silicon ditelluride (#14)
functional: HSE06 hybrid DFT
theoretical E_g^dir: 1.40 eV
theoretical energy gap including spin-orbit interaction: 1.24 eV
theoretical direct band gap with SOC: 1.24 eV

Rb₂Co₂RhS₄ (#69)
functional: HSE06 hybrid DFT
theoretical E_g^dir: 1.63 eV

PbCuNiF₆ (#163)
functional: r²SCAN+U
theoretical E_g^dir: 1.15 eV
theoretical energy gap including spin-orbit interaction: 1.11 eV

Ba2TbInSe5 (Cmc21)
functional: r²SCAN+rVV10
remark: 4f levels left out
theoretical E_g^dir: 1.57 eV